First-principles data

tetragonal Mg<sub>2</sub>ZnMoN<sub>4</sub> [I-42m, no. 121] / r2SCAN / energy above hull (E<sub>hull</sub>): 34 meV/atom / energy of cohesion: 4.46 eV/atom / calculated density: 4.40 g/cm^3
trigonal Hg<sub>3</sub>O<sub>2</sub>(SO<sub>4</sub>) [P3<sub>1</sub>21, no. 152] / r2SCAN+rVV10 / energy above hull (E<sub>hull</sub>): 0.0 meV/atom / energy of cohesion: 3.17 eV/atom / calculated density: 8.42 g/cm^3 / formation energy with SOC: -0.922 eV/atom [observed: density 8.43 g/cm³ (trigonal, calculated from X-ray cell), formation enthalpy -932.4 kJ/mol (schuetteite, 298.15 K)]
hexagonal Na<sub>2</sub>OsO<sub>4</sub> [P-62m, no. 189] / r2SCAN / energy above hull (E<sub>hull</sub>): 10 meV/atom / energy of cohesion: 4.61 eV/atom / calculated density: 6.06 g/cm^3 / formation energy with SOC: -1.529 eV/atom
monoclinic TlMgF<sub>5</sub> [C2/c, no. 15] / r2SCAN / energy above hull (E<sub>hull</sub>): 23 meV/atom / energy of cohesion: 3.94 eV/atom / calculated density: 5.53 g/cm^3 / formation energy with SOC: -2.748 eV/atom
triclinic AgCoPO<sub>4</sub> [P-1, no. 2] / r2SCAN+U / energy above hull (E<sub>hull</sub>): 0.0 meV/atom / calculated density: 5.30 g/cm^3
tetragonal SrMgAsF [P4/nmm, no. 129] / r2SCAN / energy above hull (E<sub>hull</sub>): 19 meV/atom / energy of cohesion: 4.11 eV/atom / calculated density: 4.11 g/cm^3
monoclinic Fr<sub>3</sub>TlF<sub>6</sub> [P2<sub>1</sub>/c, no. 14] / r2SCAN / energy above hull (E<sub>hull</sub>): 0.0 meV/atom / calculated density: 6.60 g/cm^3 / formation energy with SOC: -2.584 eV/atom
triclinic CoCr<sub>2</sub>Ti<sub>3</sub>(PO<sub>4</sub>)<sub>6</sub> [P1, no. 1] / r2SCAN+U / energy above hull (E<sub>hull</sub>): 51 meV/atom / calculated density: 3.29 g/cm^3